Calculated properties

TiTaSbO6 in P-1, no. 2 was studied in DFT-r2SCAN, where its shear modulus of elasticity equals 68.3 GPa, its Young's modulus equals 172 GPa, its lateral contraction ratio ν equals 0.26, its theoretical density equals 6.71 g/cc, its bulk modulus −V(∂P/∂V) equals 115 GPa and its universal anisotropy index (5G_V/GR + KV/KR − 6) equals 0.50.

Within DFT-r2SCAN, RhRuS4 in P21/c, no. 14 is found to have a shear modulus of elasticity of 85.7 GPa, a Young's modulus of 217 GPa, a lateral contraction ratio ν of 0.27, a theoretical density of 6.03 g/cc, a bulk modulus −V(∂P/∂V) of 154 GPa and a universal anisotropy index (5G_V/GR + KV/KR − 6) of 0.43.

ordered Hf0.25Zr0.75N in Pm-3m, no. 221 was studied in DFT-r2SCAN, where its shear modulus of elasticity equals 161 GPa, its Young's modulus equals 403 GPa, its lateral contraction ratio ν equals 0.25, its theoretical density equals 8.84 g/cc, its bulk modulus −V(∂P/∂V) equals 269 GPa and its universal anisotropy index (5G_V/GR + KV/KR − 6) equals 0.41.

Within DFT-r2SCAN, ScZrMnNi3 in R3m, no. 160 is found to have a shear modulus of elasticity of 76.9 GPa, a Young's modulus of 195 GPa, a lateral contraction ratio ν of 0.27, a theoretical density of 7.13 g/cc, a bulk modulus −V(∂P/∂V) of 142 GPa and a universal anisotropy index (5G_V/GR + KV/KR − 6) of 0.30.